First-principles data

Compound & Symmetry & Method & Result \\
\hline
Mg$_2$AlTi$_3$S$_8$ & R$\bar{3}$m & r2SCAN meta-GGA & mean Bader basin volume (Mg) 6.3 Å³; mean Bader basin volume (Al) 4.8 Å³; mean Bader basin volume (Ti) 9.9 Å³; mean Bader basin volume (S) 28.6 Å³ \\
Sc2MnZn16 & R3m & r2SCAN meta-GGA & mean Bader basin volume (Sc) 12.9 Å³; mean Bader basin volume (Mn) 14.1 Å³; mean Bader basin volume (Zn) 15.3 Å³ \\
Ag$_4$ZnPd$_3$O$_8$ & C2/m & r2SCAN meta-GGA & mean Bader basin volume (Ag) 19.3 Å³; mean Bader basin volume (Zn) 8.9 Å³; mean Bader basin volume (Pd) 11.8 Å³; mean Bader basin volume (O) 10.9 Å³ \\
Yb(H$_2$PO$_2$)$_3$ & C2/m & r2SCAN+rVV10 & mean Bader basin volume (Yb) 12.2 Å³; mean Bader basin volume (H) 9.8 Å³; mean Bader basin volume (P) 4.9 Å³; mean Bader basin volume (O) 18.0 Å³ \\
RbGdS2 & R-3m & r2SCAN+rVV10 & mean Bader basin volume (Rb) 27.3 Å³; mean Bader basin volume (Gd) 16.9 Å³; mean Bader basin volume (S) 33.0 Å³ \\
La$_3$AsPO & P2$_1$/m & r2SCAN+rVV10 & mean Bader basin volume (La) 25.4 Å³; mean Bader basin volume (As) 39.1 Å³; mean Bader basin volume (P) 33.7 Å³; mean Bader basin volume (O) 13.8 Å³ \\
Rb$_2$KNpCl$_6$ & P2$_1$/c & r2SCAN+U & mean Bader basin volume (Rb) 29.8 Å³; mean Bader basin volume (K) 21.3 Å³; mean Bader basin volume (Np) 21.0 Å³; mean Bader basin volume (Cl) 38.3 Å³ \\
Hf$_2$Pd$_3$Cu$_3$ & R32 & r2SCAN meta-GGA & mean Bader basin volume (Hf) 13.1 Å³; mean Bader basin volume (Pd) 17.8 Å³; mean Bader basin volume (Cu) 13.7 Å³ \\
HfTi$_3$Zn$_2$ & P4mm & r2SCAN meta-GGA & mean Bader basin volume (Hf) 20.3 Å³; mean Bader basin volume (Zn) 19.8 Å³ \\
FrFeS$_2$ & C2/c & r2SCAN+rVV10 & mean Bader basin volume (Fr) 41.9 Å³; mean Bader basin volume (Fe) 11.5 Å³; mean Bader basin volume (S) 33.1 Å³ \\
Nb$_4$VW$_3$ & Pmmn & r2SCAN meta-GGA & mean Bader basin volume (Nb) 16.1 Å³; mean Bader basin volume (V) 11.6 Å³; mean Bader basin volume (W) 18.8 Å³ \\
Ca$_3$CoO$_6$ & C2 & r2SCAN+U & mean Bader basin volume (Ca) 11.5 Å³; mean Bader basin volume (Co) 6.3 Å³; mean Bader basin volume (O) 14.2 Å³ \\
NaBa3AuO6 & R-3c & r2SCAN meta-GGA & mean Bader basin volume (Na) 8.4 Å³; mean Bader basin volume (Ba) 23.5 Å³; mean Bader basin volume (Au) 12.0 Å³; mean Bader basin volume (O) 14.6 Å³ \\
Mg$_{16}$HfAl$_{12}$ & R3m & r2SCAN meta-GGA & mean Bader basin volume (Mg) 8.2 Å³; mean Bader basin volume (Hf) 23.2 Å³; mean Bader basin volume (Al) 34.2 Å³ \\
C$_2$H$_6$ClNO$_4$S$_2$ & P2$_1$/c & r2SCAN+rVV10 & mean Bader basin volume (C) 10.9 Å³; mean Bader basin volume (H) 5.8 Å³; mean Bader basin volume (O) 17.3 Å³; mean Bader basin volume (N) 11.0 Å³; mean Bader basin volume (S) 5.9 Å³; mean Bader basin volume (Cl) 26.2 Å³ \\
BaAl$_2$As$_2$ & P2$_1$/c & r2SCAN+rVV10 & mean Bader basin volume (Ba) 27.9 Å³; mean Bader basin volume (Al) 12.7 Å³; mean Bader basin volume (As) 37.8 Å³ \\